First-principles data

formula & space group & method & formation energy from the elements [eV/atom] & observed \\
\hline
Lu5PtTe4 & I4/m & r2SCAN+rVV10 & -1.35 & - \\
Mo$_{3}$ScC$_{4}$ & Pm$\bar{3}$m, No. 221 & r2SCAN & -0.15 & - \\
Zn$_{2}$GeS$_{4}$ & I$\bar{4}$, No. 82 & r2SCAN & -0.71 & - \\
V$_{2}$O$_{3}$ (vanadium sesquioxide) & Ibca, No. 73 & r2SCANh & -2.84 & V2O3 (R-3c): formation enthalpy -296 kcal/mol (298 K) \\